DFT results

Bi4SbY5 (space group Immm, orthorhombic)
functional: HSE06 hybrid DFT
volume of the unit cell (Z = 2): 619.8 Å³

Ag2InSc3 (space group P4/mmm, tetragonal)
functional: OFR2
volume of the unit cell (6 atoms): 121.9 Å³